Simulation summary

Q: What does PBEsol give for Y8Ni4AlGa3 (I4/mmm)?
A: The unit cell volume is 651.3 Å³, the number of formula units Z is 2 and the volume per atom is 20.35 Å³.

Task: estimate the r2SCAN result for rhombohedral PtCdSn (No. 166).
Answer: volume of the conventional unit cell (hexagonal axes, Z = 6) 392.0 Å³

Q: What does LDA give for trigonal BaTaIrO₆ (No. 149)?
A: The conventional cell volume (9 atoms) is 132.9 Å³.

Task: estimate the PBE result for trigonal Ti₃O (No. 163).
Answer: unit cell volume (16 atoms) 218.7 Å³

Task: estimate the PBEsol result for cubic Cu₂O (No. 224).
Answer: volume of the unit cell 75.38 Å³ and number of formula units Z 2

Task: estimate the r2SCAN+D4 result for PSCl3 (R3m).
Answer: unit cell volume (hexagonal axes) 442.5 Å³, number of formula units Z 3 and volume per atom 29.50 Å³

Task: estimate the r2SCAN result for TiS2 (Pa-3).
Answer: unit cell volume 216.0 Å³ and number of atoms in the cell 12

Q: What does PET-MAD-S 1.6 (machine-learned potential) give for cubic LiCu₃TiTe₄ (No. 215)?
A: The volume of the conventional unit cell (9 atoms) is 226.2 Å³.

Task: estimate the r2SCAN result for YAg3Pd8Bi4 (I4/mmm).
Answer: cell volume 609.0 Å³ and number of formula units Z 2

Task: estimate the r2SCAN result for tetragonal SrPbZn₂F₈ (No. 82).
Answer: volume of the unit cell (Z = 2) 351.4 Å³

Task: estimate the PET-MAD-S 1.6 (machine-learned potential) result for tetragonal Cu₃Si (No. 139).
Answer: cell volume V (8 atoms) 92.87 Å³

Q: What does r2SCAN give for tetragonal La₂Rh₄FeNiB₂ (No. 139)?
A: The unit cell volume (Z = 2) is 301.3 Å³ and the volume per atom is 15.07 Å³.

Q: What does MACE-MPA-0 (machine-learned potential) give for orthorhombic TaMoCo₂ (No. 47)?
A: The conventional cell volume is 54.34 Å³, the number of atoms in the cell is 4 and the volume per atom is 13.58 Å³.

Q: What does PBEsol give for UNiP2 (P4/nmm)?
A: The conventional cell volume (8 atoms) is 122.3 Å³.

Q: What does SevenNet-l3i5 (machine-learned potential) give for cubic NaS (No. 216)?
A: The unit-cell volume (8 atoms) is 263.6 Å³ and the volume per atom is 32.95 Å³.

Task: estimate the PBEsol result for HfZr3Sb2 (P-4m2).
Answer: unit-cell volume (6 atoms) 130.8 Å³